Simulation summary

## ε-Cu3Sn [Cmcm]
r2SCAN results
convex hull distance ΔE$_{hull}$: 31 meV per atom
E$_{coh}$: 3.71 eV/atom
electronic DOS g(E$_F$): 0.26 per eV per atom
bare Sommerfeld coefficient: 2.40 mJ/(mol K²)
D$_{calc}$: 9.15 g cm⁻³
E$_{form}$ (SOC): 0.033 eV/atom
expt.: Cu3Sn (orthorhombic Cu3Ti type, Pmmn): formation enthalpy -32.8 kJ/mol, or -0.085 eV/atom; Cu3Sn (phase not stated): density 8.9 g/cm³ (298 K)

## Cd3 Cs2 F12 Y1 [R$\bar{3}$m]
r2SCAN results
convex hull distance ΔE$_{hull}$: 76 meV per atom
E$_{coh}$: 3.93 eV/atom
electronic DOS g(E$_F$): 0.26 per eV per atom
bare Sommerfeld coefficient: 11.0 mJ/(mol K²)
D$_{calc}$: 4.21 g cm⁻³

## MgTiNiCu [F-43m]
r2SCAN results
convex hull distance ΔE$_{hull}$: 95 meV per atom
E$_{coh}$: 3.90 eV/atom
electronic DOS g(E$_F$): 0.79 per eV per atom
bare Sommerfeld coefficient: 7.48 mJ/(mol K²)
D$_{calc}$: 5.83 g cm⁻³

## amorphous Si61Ba26La13 oxynitride with 13% N
r2SCAN+rVV10 results
remark: a learned potential made the glass
vibrational entropy at 300 K: 2.31 k_B per atom
E$_{ZPE}$: 85.3 meV per atom

## Ca2BiF [P21/c]
self-consistent phonons (a learned potential corrected by r2SCAN, on DFT's structure as the potential relaxed it when warm) results
lowest temperature of dynamical stability from SCPH with an r2SCAN-corrected MLIP: 0.0 K
σ^A (300 K, SCPH, r2SCAN-corrected MLIP, no zero-point motion): 0.26
SCPH static frequency of the lowest cell-doubling phonon at 300 K with an r2SCAN-corrected MLIP: 27 cm^-1
static SCPH frequency of the lowest zone-center optical mode at 300 K using an r2SCAN-corrected MLIP: 39 cm^-1
static ω$_{min}$ in the supercell (SCPH, r2SCAN-corrected ML potential, T = 300 K): 27 cm^-1
SCPH vibrational entropy S$_{vib}$ at 300 K (r2SCAN-corrected potential): 143.6 J/(mol K)

## barium cobaltate (BaCoO3) [Cmcm]
PBEsol+DMFT results
electronic specific heat coefficient: 66.50 mJ/(mol K²)

## Ta2RuAl3 [P63/mmc]
PBEsol+DMFT results
electronic specific heat coefficient: 11.064 mJ/(mol K²)

## Ag1 Al6 Cu5 [P2/m]
r2SCAN results
convex hull distance ΔE$_{hull}$: 84 meV per atom
E$_{coh}$: 3.79 eV/atom
electronic DOS g(E$_F$): 0.23 per eV per atom
bare Sommerfeld coefficient: 6.4 mJ/(mol K²)
D$_{calc}$: 5.99 g cm⁻³

## corundum-type divanadium trioxide (V2O3) [R$\bar{3}$c]
PBEsol+DMFT results
electronic specific heat coefficient: 79.00 mJ/(mol K²)

## ordered AlP$_{0.25}$As$_{0.5}$Sb$_{0.25}$ [I$\bar{4}$]
PBEsol results
minimum optical phonon frequency ω$_{min}$ at the Γ point (imaginary modes negative): 87.47 cm^-1
orientation-averaged linear thermal expansion coefficient α$_L$(300 K): 3.349 ppm/°C
macroscopic Grüneisen parameter at 300 K: 0.456
heat capacity C$_p$ at 300 K: 44.00 J/(mol K)
third-law entropy at 298.15 K: 55.00 J/(mol K)

## Au3 Y2 Zn2 [Cmcm]
r2SCAN results
convex hull distance ΔE$_{hull}$: 42 meV per atom
E$_{coh}$: 3.76 eV/atom
electronic DOS g(E$_F$): 0.51 per eV per atom
bare Sommerfeld coefficient: 8.40 mJ/(mol K²)
D$_{calc}$: 10.36 g cm⁻³
E$_{form}$ (SOC): -0.725 eV/atom

## VCo3Be2 [P-3m1], double counting: fixed, bands: r2scan, kelvin: 600
r2SCAN+DMFT at 600 K with a fixed double counting results
magnetic-ion PDOS normalized to the total DOS at the poorer DMFT gap edge (0 when the gap is absent or determined by a wide band): 0.00 %
electronic heat capacity coefficient by DMFT: 3.0 mJ/(mol K²)

## Ir1 Tm1 [Pm$\bar{3}$m]
r2SCAN results
convex hull distance ΔE$_{hull}$: 0.0 meV per atom
electronic DOS g(E$_F$): 0.34 per eV per atom
bare Sommerfeld coefficient: 1.58 mJ/(mol K²)
D$_{calc}$: 15.91 g cm⁻³
M$_{tot}$ (excl. 4f): 0.05 μB per formula unit
E$_{form}$ (SOC): -1.059 eV/atom

## Co3 Cu1 In1 Sb1 [P3m1]
PBEsol+DMFT results
electronic specific heat coefficient: 29.670 mJ/(mol K²)

## Cu1 Mg1 Se4 Zn2 [I$\bar{4}$2m]
r2SCAN results
S$_{vib}$(50 K): 40.0 J/(mol K)
S$_{vib}$(100 K): 108.8 J/(mol K)
S$_{vib}$(200 K): 217.6 J/(mol K)
S$_{vib}$(298 K): 291.2 J/(mol K)
S$_{vib}$(600 K): 426.4 J/(mol K)
S$_{vib}$(1000 K): 527.2 J/(mol K)

## Ga4 N3 P1 [Cm]
PBEsol results
orientation-averaged linear thermal expansion coefficient α$_L$(300 K): 4.814 ppm/°C
macroscopic Grüneisen parameter at 300 K: 0.845
heat capacity C$_p$ at 300 K: 155.92 J/(mol K)
third-law entropy at 298.15 K: 159.60 J/(mol K)

## PKU-5 (Al4B6O15)
r2SCAN results
C$_V$ at 50 K: 18 J/(mol K)
C$_V$ at 100 K: 80 J/(mol K)
C$_V$ at 200 K: 228 J/(mol K)
C$_V$ at 298 K: 338 J/(mol K)
C$_V$ at 600 K: 503 J/(mol K)
C$_V$ at 1000 K: 572 J/(mol K)

## Ba1 Ga4 O7 [P6$_3$/m]
r2SCAN results
V(300 K): 12.89 Å³/atom
crystal density (300 K): 5.67 g cm⁻³
B$_{static}$: 150 GPa
bulk modulus (0 K): 146 GPa
bulk modulus (300 K): 145 GPa
heat capacity at constant pressure (T = 300 K): 232 J/(mol K)

## F8 Ti1 Zn2 [C2/m]
r2SCAN results
C$_V$ at 50 K: 42 J/(mol K)
C$_V$ at 100 K: 111 J/(mol K)
C$_V$ at 200 K: 194 J/(mol K)
C$_V$ at 298 K: 229 J/(mol K)
C$_V$ at 600 K: 261 J/(mol K)
C$_V$ at 1000 K: 270 J/(mol K)

## Pd2InTi [P4/mmm]
PBEsol+DMFT results
electronic specific heat coefficient: 6.500 mJ/(mol K²)

## Mn4Si3Ge [R3]
PBEsol+DMFT results
electronic specific heat coefficient: 48.072 mJ/(mol K²)

## BaN2 [I4/mmm]
r2SCAN results
minimum optical phonon frequency ω$_{min}$ at the Γ point (imaginary modes negative): 221.2 cm^-1
orientation-averaged linear thermal expansion coefficient α$_L$(300 K): 15.98 ppm/°C
linear thermal expansion coefficient perpendicular to the c axis at 300 K: 18.87 ppm/°C
linear expansion coefficient α$_{∥c}$ at 300 K: 10.20 ppm/°C
macroscopic Grüneisen parameter at 300 K: 1.584
heat capacity C$_p$ at 300 K: 63.39 J/(mol K)

## Be1 Cd1 S2 [I$\bar{4}$2d]
r2SCAN results
C$_V$ at 50 K: 19.6 J/(mol K)
C$_V$ at 100 K: 41.2 J/(mol K)
C$_V$ at 200 K: 70.4 J/(mol K)
C$_V$ at 298 K: 83.6 J/(mol K)
C$_V$ at 600 K: 95.2 J/(mol K)
C$_V$ at 1000 K: 98.0 J/(mol K)

## Ba4 P2 S1 [Fd$\bar{3}$m]
r2SCAN+rVV10 results
C$_V$ at 50 K: 80.5 J/(mol K)
C$_V$ at 100 K: 132.3 J/(mol K)
C$_V$ at 200 K: 161.0 J/(mol K)
C$_V$ at 298 K: 168.0 J/(mol K)
C$_V$ at 600 K: 172.9 J/(mol K)
C$_V$ at 1000 K: 174.3 J/(mol K)

## As3P [Pmm2]
r2SCAN results
E$_{coh}$: 2.92 eV/atom
electronic DOS g(E$_F$): 0.06 per eV per atom
bare Sommerfeld coefficient: 0.60 mJ/(mol K²)
D$_{calc}$: 5.09 g cm⁻³

## Au2 Mo1 Ta1 [Cmmm]
PBEsol+DMFT results
electronic specific heat coefficient: 9.200 mJ/(mol K²)

## Co2 Fe3 O24 P6 Sn1 [P1]
r2SCAN+U results
convex hull distance ΔE$_{hull}$: 46 meV per atom
electronic DOS g(E$_F$): 0.23 per eV per atom
bare Sommerfeld coefficient: 19.4 mJ/(mol K²)
D$_{calc}$: 3.70 g cm⁻³
E$_{form}$ (SOC): -2.122 eV/atom

## Bi1 Ga1 Mg1 [Pnma]
r2SCAN+rVV10 results
convex hull distance ΔE$_{hull}$: 140 meV per atom
E$_{coh}$: 2.50 eV/atom
electronic DOS g(E$_F$): 0.17 per eV per atom
bare Sommerfeld coefficient: 1.17 mJ/(mol K²)
D$_{calc}$: 6.60 g cm⁻³
E$_{form}$ (SOC): -0.009 eV/atom

## B1 Ni6 Zn2 [Fm$\bar{3}$m]
r2SCAN results
convex hull distance ΔE$_{hull}$: 34 meV per atom
E$_{coh}$: 4.31 eV/atom
electronic DOS g(E$_F$): 0.84 per eV per atom
bare Sommerfeld coefficient: 17.91 mJ/(mol K²)
D$_{calc}$: 8.55 g cm⁻³

## Ba1 Cu9 Sn4 [I4/mcm]
r2SCAN results
convex hull distance ΔE$_{hull}$: 0.0 meV per atom
E$_{coh}$: 3.73 eV/atom
electronic DOS g(E$_F$): 0.18 per eV per atom
bare Sommerfeld coefficient: 6.0 mJ/(mol K²)
D$_{calc}$: 8.36 g cm⁻³
E$_{form}$ (SOC): -0.152 eV/atom

## MnFeSbO6 [P42nm]
r2SCAN+U results
S$_{vib}$(50 K): 3.6 J/(mol K)
S$_{vib}$(100 K): 23.4 J/(mol K)
S$_{vib}$(200 K): 81.9 J/(mol K)
S$_{vib}$(298 K): 138.6 J/(mol K)
S$_{vib}$(600 K): 269.1 J/(mol K)
S$_{vib}$(1000 K): 377.1 J/(mol K)

## Ni1 Si1 Zr1(001) surface [I4/mmm], 6.5 Å thick layer
PBEsol+DMFT results
electronic specific heat coefficient: 15.834 mJ/(mol K²)